Computed values

crystal & space group & system & theory & remark & result & experimental value \\
\hline
monoclinic Pd₇Se₂(001)/rock-salt LiI(100) interface & - & - & r2SCAN+rVV10 with HSE06 band edges & this method failed a lab check: a barrier's change between two metals on one substrate & Φ_Bn 2.98 eV; Φ_Bp 1.99 eV & - \\
Al0.5Ga0.5As/AlAs on GaAs(001) & - & - & HSE06+SOC & - & CBO (AlAs relative to Al₀.₅Ga₀.₅As) -0.280 eV; VBO (Al₀.₅Ga₀.₅As relative to AlAs) 0.296 eV; computed band gap of Al₀.₅Ga₀.₅As 1.956 eV; computed band gap of AlAs 1.971 eV & - \\
BaY2Ge3O10 & P21/m & - & DFT (r2SCAN) & - & bulk elastic modulus 95 GPa & - \\
C₄H₄BI₃N₂ & P-1, triclinic & - & r2SCAN+D3(BJ) & doubtful & effective mass of electrons 3.47 m_0 & - \\
TmNiAl intermetallic & P-62m, hexagonal & - & DFT (r2SCAN) & - & imaginary part of the interband dielectric function at 0.5 eV 49; imaginary part of the interband dielectric function at 0.75 eV 41; imaginary part of the interband dielectric function at 1 eV 29; imaginary part of the interband dielectric function at 1.25 eV 25; imaginary part of the interband dielectric function at 1.5 eV 15; imaginary part of the interband dielectric function at 2 eV 19 & - \\
Hf₆Pd₇Ga₁₆ intermetallic & Fm-3m, cubic & neutral vacancy on the Pd sublattice, Wyckoff position 4a at (0, 0, 0), Pd-rich limit & DFT (r2SCAN) & - & unrelaxed defect formation energy 1.81 eV; total moment difference (final − initial) 0.0 μ_B & - \\
strontium copper osmium oxide (Sr₂CuOsO₆) & I4/m, tetragonal & - & r2SCAN+U & - & density of states at the Fermi energy including spin-orbit interaction 0.46 per eV per atom & - \\
Ag6Br5Cl & P3m1 & - & r2SCAN+rVV10 & - & formation energy from the elements -0.40 eV/atom & - \\
orthorhombic GdTiO₃ & - & - & r2SCAN+DMFT at 600 K & - & smaller of the magnetic-ion shares of the valence and conduction band edge states in DMFT, taken as 0 when no gap exists or a wide band sets it 84 % & - \\
MgIn2GeN4 & I-4 & - & r2SCAN+rVV10 & - & volume per atom 13.5 Å³/atom & - \\
La₅ScIn₆ intermetallic & Immm, orthorhombic & - & DFT (r2SCAN) & - & worst-axis ρ_0λ 43.8 ×10⁻¹⁶ Ω m² & - \\
RuSn intermetallic & P6₃/mmc, hexagonal & - & optB88-vdW & without LO-TO splitting & highest Γ-point phonon frequency 189 1/cm & - \\
YNi on 3C-SiC(110) & - & - & DFT (r2SCAN) & - & interface energy 1.09 J/m² & - \\
Na₅H₂₉I₂O₂₄ & P-1, triclinic & - & r2SCAN+rVV10 & - & elastic tensor component C45 1.2 GPa; elastic tensor component C46 -1.8 GPa; elastic tensor component C56 -1.1 GPa & - \\
sodium thulium chloride (Na₃TmCl₆) & R-3, rhombohedral & - & r2SCAN+rVV10 shifted to the HSE06 gap & 4f levels left out & lowest photon energy with direct absorption coefficient α_dir ≥ 1 μm⁻¹ 7.00 eV; computed optical absorption onset relative to E_g 0.00 eV; lowest photon energy with direct absorption coefficient α_dir ≥ 10 μm⁻¹ 7.04 eV; coefficient of direct absorption for 589 nm light 0.00 per μm; theoretical maximum power conversion efficiency of a 0.5 μm thick solar cell from direct absorption 0.0 % & - \\
ScSiSe₃ & R-3, rhombohedral & F at the Se position, in the growth environment that most promotes this defect & r2SCAN+rVV10 with HSE06 band edges & - & defect formation energy at the valence band maximum (q = +1) 0.32 eV & - \\
calcium iodide & P-3m1, trigonal & - & HSEsol & - & computed bandgap energy 4.63 eV & band gap 6.0 eV \\
ZrZn₂₂ intermetallic & Fd-3m, cubic & - & DFT (r2SCAN) & - & main component V_zz of the EFG tensor at Zr 0.00 ×10²¹ V/m² & - \\
ZnSc₂S₄ thiospinel & - & for T = 600 K & DFT (r2SCAN) & - & ω at 50% κ_ph accumulation 43 1/cm; ω at 90% κ_ph accumulation 135 1/cm & - \\
Ta2NbGe6 & C222 & - & DFT (r2SCAN) & - & R(450 nm) 56 %; R(550 nm) 58 %; R(633 nm) 56 %; R(650 nm) 55 % & - \\
Fe2Rh6Pt & C2/m & - & DFT (r2SCAN) & - & magnitude of the Fe spin magnetic moment with spin-orbit coupling 3.34 μ_B & - \\
niobium diselenide & P6₃/mmc, hexagonal & under biaxial strain of -2% in the (0001) plane & v2-sregTM & - & N(E) within ~0.4 eV of E_F 0.592 states/eV per atom & - \\
chromium titanium niobium oxide (CrTiNbO₆) & P-42₁m, tetragonal & - & DFT (r2SCAN) & the magnetic order is undecided & maximum on-site magnetic moment 2.39 μ_B; saturation magnetisation μ_0M_s 0.36 T; E(lowest non-FM order) − E(FM) 0.0 meV per magnetic atom & - \\
potassium sodium plutonium bromide (KNaPuBr₆) & P-31c, trigonal & - & r2SCAN+U & - & magnitude of the Pu spin magnetic moment with spin-orbit coupling 3.83 μ_B; net spin magnetic moment including spin–orbit interaction 3.87 μB per formula unit & - \\
zinc-blende cadmium sulfide & F-43m, cubic & Lu at the Cd position, 1 out of 16 & hybrid DFT (HSE06) & doubtful: it includes the strain energy of another functional's geometry & substitution energy E_sub -1.66 eV & - \\
CdGaSbTe & R3m, rhombohedral & - & DFT (PBEsol) & - & elastic tensor component C44 18.53 GPa; VRH Poisson's ratio 0.296; isotropic aggregate V_P 3.585 km s⁻¹; polycrystalline transverse sound velocity 1.928 km s⁻¹; Debye temperature (elastic) 203.5 K & - \\
manganese copper gallium nitride (Mn₄Cu₂Ga₂N) & P4/mmm, tetragonal & - & DFT (r2SCAN) & - & DOS at the Fermi level 0.37 per eV per atom & - \\
yttrium scandium oxide (Y₃ScO₆) & R-3, rhombohedral & - & DFT (r2SCAN) & - & average static dielectric constant 12.9; mean energy ⟨ħω⟩ of the polar phonon modes 77 meV; average phonon energy 42 meV & - \\
CaScAu₄Zn₂ intermetallic & R-3m, rhombohedral & - & DFT (r2SCAN) & - & R(450 nm) 59 %; R(550 nm) 63 %; R(633 nm) 69 %; R(650 nm) 71 % & - \\
thallium yttrium telluride (TlY₅Te₅) & C2/m, monoclinic & - & Boltzmann equation in r2SCAN & without scattering by electrons; metallic, and in good metals electrons carry most of the heat; the lattice part leaves out scattering by electrons, so may be too high & highest-to-lowest directional ratio of lattice thermal conductivity κ_l at 300 K obtained by solving the BTE with r2SCAN force constants 2.08; κ_lat along the lowest-conductivity axis (T = 300 K, BTE, r²SCAN) 3.94 W/(m·K); mean κ_lat at T = 300 K obtained by solving the phonon Boltzmann equation with r2SCAN force constants 5.52 W/(m·K) & - \\
amorphous Sb36Ge10Te54 & - & - & r2SCAN+rVV10 & a learned potential made the glass; this method failed its lab check; its conductivities tend to be low & 600 K thermal conductivity by the Allen-Feldman (AF) method 0.154 W/(m·K) & - \\
aluminum molybdate & Pbcn, orthorhombic & - & DFT (r2SCAN) & - & volume per atom 15.2 Å³/atom & - \\